r²SCAN run on lanthanum gold indium germanide (LaAu2InGe) (space group P4/nmm) finished: imaginary part of the interband dielectric function at 0.5 eV = 35, imaginary part of the interband dielectric function at 0.75 eV = 35, imaginary part of the interband dielectric function at 1 eV = 21, imaginary part of the interband dielectric function at 1.25 eV = 15, imaginary part of the interband dielectric function at 1.5 eV = 16, imaginary part of the interband dielectric function at 2 eV = 18
r²SCAN run on intermetallic LaNi4Zn8 (space group I4/mmm) finished: imaginary part of the interband dielectric function at 0.5 eV = 80, imaginary part of the interband dielectric function at 0.75 eV = 45, imaginary part of the interband dielectric function at 1 eV = 29, imaginary part of the interband dielectric function at 1.25 eV = 20, imaginary part of the interband dielectric function at 1.5 eV = 17, imaginary part of the interband dielectric function at 2 eV = 18
r²SCAN run on ScHfNi2Sn2 (space group P3m1) finished: imaginary part of the interband dielectric function at 3 eV = 14, imaginary part of the interband dielectric function at 5 eV = 11
r²SCAN run on scandium carbide (Sc4C) (space group P-3m1) finished: imaginary part of the interband dielectric function at 0.5 eV = 19, imaginary part of the interband dielectric function at 0.75 eV = 15, imaginary part of the interband dielectric function at 1 eV = 15, imaginary part of the interband dielectric function at 1.25 eV = 14, imaginary part of the interband dielectric function at 1.5 eV = 16, imaginary part of the interband dielectric function at 2 eV = 14
r²SCAN run on ordered Ag3In0.5Al0.5 (space group P4/mmm) finished: imaginary part of the interband dielectric function at 0.5 eV = 26, imaginary part of the interband dielectric function at 0.75 eV = 29, imaginary part of the interband dielectric function at 1 eV = 11, imaginary part of the interband dielectric function at 1.25 eV = 9.7, imaginary part of the interband dielectric function at 1.5 eV = 13, imaginary part of the interband dielectric function at 2 eV = 7.5
r²SCAN run on platinum indium germanide (PtInGe) (space group P4/nmm) finished: imaginary part of the interband dielectric function at 0.5 eV = 70, imaginary part of the interband dielectric function at 0.75 eV = 58, imaginary part of the interband dielectric function at 1 eV = 49, imaginary part of the interband dielectric function at 1.25 eV = 37, imaginary part of the interband dielectric function at 1.5 eV = 22, imaginary part of the interband dielectric function at 2 eV = 13
r²SCAN run on titanium aluminum silicide (Ti4AlSi7) (space group I-4m2) finished: imaginary part of the interband dielectric function at 0.5 eV = 29, imaginary part of the interband dielectric function at 0.75 eV = 33, imaginary part of the interband dielectric function at 1 eV = 34, imaginary part of the interband dielectric function at 1.25 eV = 33, imaginary part of the interband dielectric function at 1.5 eV = 22, imaginary part of the interband dielectric function at 2 eV = 28
r²SCAN run on LaPd2GeSi (space group I4mm) finished: imaginary part of the interband dielectric function at 0.5 eV = 46, imaginary part of the interband dielectric function at 0.75 eV = 35, imaginary part of the interband dielectric function at 1 eV = 23, imaginary part of the interband dielectric function at 1.25 eV = 15, imaginary part of the interband dielectric function at 1.5 eV = 12, imaginary part of the interband dielectric function at 2 eV = 7.3
r²SCAN run on MnGa2Al6 (space group P-62m) finished: imaginary part of the interband dielectric function at 0.5 eV = 137, imaginary part of the interband dielectric function at 0.75 eV = 72, imaginary part of the interband dielectric function at 1 eV = 50, imaginary part of the interband dielectric function at 1.25 eV = 65, imaginary part of the interband dielectric function at 1.5 eV = 62, imaginary part of the interband dielectric function at 2 eV = 52
r²SCAN run on V2Co2Ir2ZnAl (space group P-4m2) finished: imaginary part of the interband dielectric function at 0.5 eV = 20, imaginary part of the interband dielectric function at 0.75 eV = 26, imaginary part of the interband dielectric function at 1 eV = 33, imaginary part of the interband dielectric function at 1.25 eV = 30, imaginary part of the interband dielectric function at 1.5 eV = 23, imaginary part of the interband dielectric function at 2 eV = 28
r²SCAN run on intermetallic Hf6Pd7Al16 (space group Fm-3m) finished: imaginary part of the interband dielectric function at 0.5 eV = 60, imaginary part of the interband dielectric function at 0.75 eV = 26, imaginary part of the interband dielectric function at 1 eV = 22, imaginary part of the interband dielectric function at 1.25 eV = 18, imaginary part of the interband dielectric function at 1.5 eV = 24, imaginary part of the interband dielectric function at 2 eV = 21
r²SCAN run on intermetallic Y3Mg2Au4 (space group Amm2) finished: imaginary part of the interband dielectric function at 3 eV = 7.0, imaginary part of the interband dielectric function at 5 eV = 6.2
r2SCAN+rVV10 run on ScHCl (space group R-3m) finished: imaginary part of the interband dielectric function at 0.5 eV = 9.3, imaginary part of the interband dielectric function at 0.75 eV = 6.9, imaginary part of the interband dielectric function at 1 eV = 6.0, imaginary part of the interband dielectric function at 1.25 eV = 5.8, imaginary part of the interband dielectric function at 1.5 eV = 6.6, imaginary part of the interband dielectric function at 2 eV = 8.3
r²SCAN run on intermetallic PrAu2Al2 (space group P4/nmm) finished: imaginary part of the interband dielectric function at 0.5 eV = 53, imaginary part of the interband dielectric function at 0.75 eV = 30, imaginary part of the interband dielectric function at 1 eV = 29, imaginary part of the interband dielectric function at 1.25 eV = 26, imaginary part of the interband dielectric function at 1.5 eV = 18, imaginary part of the interband dielectric function at 2 eV = 11
r²SCAN run on CsCl-type VFe finished: imaginary part of the interband dielectric function at 3 eV = 24, imaginary part of the interband dielectric function at 5 eV = 9.9
r²SCAN run on Pa2ScB6C3 (space group P6/mmm) finished: imaginary part of the interband dielectric function at 0.5 eV = 46, imaginary part of the interband dielectric function at 0.75 eV = 30, imaginary part of the interband dielectric function at 1 eV = 21, imaginary part of the interband dielectric function at 1.25 eV = 17, imaginary part of the interband dielectric function at 1.5 eV = 15, imaginary part of the interband dielectric function at 2 eV = 17
r²SCAN run on intermetallic CaIr2Zn5 (space group Immm) finished: imaginary part of the interband dielectric function at 0.5 eV = 75, imaginary part of the interband dielectric function at 0.75 eV = 29, imaginary part of the interband dielectric function at 1 eV = 19, imaginary part of the interband dielectric function at 1.25 eV = 18, imaginary part of the interband dielectric function at 1.5 eV = 19, imaginary part of the interband dielectric function at 2 eV = 19
r2SCAN+rVV10 run on strontium zinc antimonide (SrZn3Sb3) (space group R-3) finished: imaginary part of the interband dielectric function at 3 eV = 14, imaginary part of the interband dielectric function at 5 eV = 12
r²SCAN run on intermetallic Mg2RuIn (space group Immm) finished: imaginary part of the interband dielectric function at 0.5 eV = 32, imaginary part of the interband dielectric function at 0.75 eV = 36, imaginary part of the interband dielectric function at 1 eV = 27, imaginary part of the interband dielectric function at 1.25 eV = 19, imaginary part of the interband dielectric function at 1.5 eV = 14, imaginary part of the interband dielectric function at 2 eV = 11
r²SCAN run on zirconium niobium carbide (ZrNbC2) (space group R-3m) finished: imaginary part of the interband dielectric function at 3 eV = 15, imaginary part of the interband dielectric function at 5 eV = 11
r²SCAN run on intermetallic Ag2InGa6 (space group C2/m) finished: imaginary part of the interband dielectric function at 0.5 eV = 116, imaginary part of the interband dielectric function at 0.75 eV = 98, imaginary part of the interband dielectric function at 1 eV = 73, imaginary part of the interband dielectric function at 1.25 eV = 51, imaginary part of the interband dielectric function at 1.5 eV = 48, imaginary part of the interband dielectric function at 2 eV = 30
r²SCAN run on intermetallic Cu5Zn7Ga (space group Imm2) finished: imaginary part of the interband dielectric function at 0.5 eV = 98, imaginary part of the interband dielectric function at 0.75 eV = 102, imaginary part of the interband dielectric function at 1 eV = 95, imaginary part of the interband dielectric function at 1.25 eV = 67, imaginary part of the interband dielectric function at 1.5 eV = 48, imaginary part of the interband dielectric function at 2 eV = 25
r²SCAN run on silver palladium selenide (AgPd2Se4) (space group Fd-3m) finished: imaginary part of the interband dielectric function at 0.5 eV = 40, imaginary part of the interband dielectric function at 0.75 eV = 12, imaginary part of the interband dielectric function at 1 eV = 16, imaginary part of the interband dielectric function at 1.25 eV = 23, imaginary part of the interband dielectric function at 1.5 eV = 21, imaginary part of the interband dielectric function at 2 eV = 18
r²SCAN run on Heusler DyPd2In finished: imaginary part of the interband dielectric function at 0.5 eV = 72, imaginary part of the interband dielectric function at 0.75 eV = 61, imaginary part of the interband dielectric function at 1 eV = 28, imaginary part of the interband dielectric function at 1.25 eV = 13, imaginary part of the interband dielectric function at 1.5 eV = 6.6, imaginary part of the interband dielectric function at 2 eV = 4.1
r²SCAN run on LaMgCoAl2 (space group P4/mmm) finished: imaginary part of the interband dielectric function at 3 eV = 17, imaginary part of the interband dielectric function at 5 eV = 7.2
r²SCAN run on yttrium copper arsenide (Y2CuAs2) (space group P63/mmc) finished: imaginary part of the interband dielectric function at 3 eV = 8.4, imaginary part of the interband dielectric function at 5 eV = 8.1
r²SCAN run on YNiRh2 (space group R-3m) finished: imaginary part of the interband dielectric function at 0.5 eV = 95, imaginary part of the interband dielectric function at 0.75 eV = 80, imaginary part of the interband dielectric function at 1 eV = 67, imaginary part of the interband dielectric function at 1.25 eV = 53, imaginary part of the interband dielectric function at 1.5 eV = 39, imaginary part of the interband dielectric function at 2 eV = 24
r²SCAN run on lutetium cadmium nitride (Lu3CdN) (space group Pm-3m) finished: imaginary part of the interband dielectric function at 0.5 eV = 24, imaginary part of the interband dielectric function at 0.75 eV = 17, imaginary part of the interband dielectric function at 1 eV = 14, imaginary part of the interband dielectric function at 1.25 eV = 12, imaginary part of the interband dielectric function at 1.5 eV = 13, imaginary part of the interband dielectric function at 2 eV = 14
r²SCAN run on intermetallic Hf2ZrPd9 (space group P4/mmm) finished: imaginary part of the interband dielectric function at 3 eV = 24, imaginary part of the interband dielectric function at 5 eV = 8.6
r²SCAN run on SrRh4In2Ge4 (space group I-42m) finished: imaginary part of the interband dielectric function at 3 eV = 20, imaginary part of the interband dielectric function at 5 eV = 9.1
r²SCAN run on barium nickel silicide (BaNi2Si2) (space group P4/nmm) finished: imaginary part of the interband dielectric function at 0.5 eV = 26, imaginary part of the interband dielectric function at 0.75 eV = 16, imaginary part of the interband dielectric function at 1 eV = 23, imaginary part of the interband dielectric function at 1.25 eV = 16, imaginary part of the interband dielectric function at 1.5 eV = 15, imaginary part of the interband dielectric function at 2 eV = 14
r²SCAN run on intermetallic NiPtAu (space group I4mm) finished: imaginary part of the interband dielectric function at 0.5 eV = 155, imaginary part of the interband dielectric function at 0.75 eV = 89, imaginary part of the interband dielectric function at 1 eV = 61, imaginary part of the interband dielectric function at 1.25 eV = 45, imaginary part of the interband dielectric function at 1.5 eV = 32, imaginary part of the interband dielectric function at 2 eV = 21